{"formula": "Li3 O4 P1", "sg": "I-42m, tetragonal", "xc": "r2SCAN", "conventional cell volume (16 atoms) [Å³]": 153.0}
{"formula": "C4 N1 Ta5", "sg": "R-3m, rhombohedral", "xc": "r2SCAN", "conventional cell volume (hexagonal axes, Z = 3) [Å³]": 330.9}
{"formula": "TlMnScBr6 (thallium manganese scandium bromide)", "sg": "P-31c, trigonal", "xc": "r2SCAN+U+rVV10", "conventional cell volume [Å³]": 580.9, "number of atoms in the cell": 18}
{"formula": "Sc-Zr-Ga compound Sc2ZrGa4", "sg": "I4/mmm, tetragonal", "xc": "r2SCAN", "conventional cell volume [Å³]": 261.1, "number of atoms in the cell": 14, "volume per atom [Å³]": 18.65}
{"formula": "Ir-Rh compound IrRh", "sg": "R-3m, rhombohedral", "xc": "SCAN", "conventional cell volume (hexagonal axes) [Å³]": 81.02, "number of formula units Z": 3, "volume per atom [Å³]": 13.50}
{"formula": "TaNbTe8 (tantalum niobium telluride)", "sg": "P422, tetragonal", "xc": "PBE", "conventional cell volume [Å³]": 304.5, "number of formula units Z": 1}
{"formula": "Pt2 Se1 Te1", "sg": "R3m, rhombohedral", "xc": "optB86b-vdW", "conventional cell volume (hexagonal axes) [Å³]": 256.7, "number of formula units Z": 3}
{"formula": "CaRu2Al2B (calcium ruthenium aluminum boride)", "sg": "P4/mmm, tetragonal", "xc": "r2SCAN", "conventional cell volume [Å³]": 96.96, "number of formula units Z": 1}
{"formula": "Ca2CrNbO6 (calcium chromium niobium oxide)", "sg": "C2/m, monoclinic", "xc": "MACE-MPA-0+D3(BJ) (machine-learned potential)", "conventional cell volume [Å³]": 237.0, "number of formula units Z": 2}
{"formula": "MnVSe4 (manganese vanadium selenide)", "sg": "C2/m, monoclinic", "xc": "r2SCAN+rVV10", "conventional cell volume [Å³]": 248.5, "number of formula units Z": 2}
{"formula": "CuInF2Cl2", "sg": "P4mm", "xc": "LDA", "remark": "doubtful: it relaxed to a cell whose proportions differ from the given one's by over 8%", "conventional cell volume [Å³]": 88.42, "number of formula units Z": 1, "volume per atom [Å³]": 14.74}
{"formula": "ScGaWO6 (scandium gallium tungsten oxide)", "sg": "P-31c, trigonal", "xc": "vdW-DF3-opt1", "conventional cell volume [Å³]": 195.1, "number of atoms in the cell": 18, "volume per atom [Å³]": 10.84}